Simulation summary

Task: estimate the r²SCAN result for cubic RhFr3F6 in Fm-3m, cubic.
Answer: hull distance 0.0 meV atom⁻¹, volumetric mass density 6.53 g cm⁻³ and ΔHf (incl. SOC) -2.555 eV per atom

Task: estimate the r2SCAN+rVV10 result for amorphous Si55Li33Y12 oxide (remark: a learned potential made the glass; this method failed its lab check; its conductivities tend to be low).
Answer: thermal conductivity at 600 K from Allen-Feldman theory 1.04 W/(m K)